First-principles data

Task: estimate the DFT (r2SCAN) result for CuCo5Te8 (F-43m).
Answer: ΔHf -0.13 eV atom⁻¹